Calculated properties

Pt₃Al (Pm3̄m) was studied in PET-MAD-S 1.6 (machine-learned potential), where its volume of the conventional unit cell (4 atoms) equals 59.20 Å³.

SrH₂S₂ (P3̄m1) was studied in PET-MAD-S 1.6+D3(BJ) (machine-learned potential), where its unit-cell volume (Z = 1) equals 108.6 Å³.

In4Al2B2SbAs7 (Cm) was studied in r²SCAN, where its cell volume equals 760.4 Å³, its number of atoms in the cell equals 32 and its volume per atom equals 23.76 Å³.

CsHg4P2As (P4/mmm) was studied in GGA-PBEsol, where its unit cell volume (Z = 1) equals 208.4 Å³.

BaF2 (P-62m) was studied in GGA-PBE, where its volume of the unit cell equals 164.7 Å³ and its number of formula units Z equals 3.

dipotassium trisulfide (K₂S₃) (Pnma) was studied in GGA-PBEsol, where its cell volume (20 atoms) equals 527.3 Å³.

Cd4Mn6TeS3Se6 (Pm) was studied in GGA-PBEsol, where its cell volume equals 509.2 Å³ and its number of formula units Z equals 1.

YAu4Ag2 (I4/mmm) was studied in GGA-PBEsol, where its unit-cell volume (14 atoms) equals 262.1 Å³.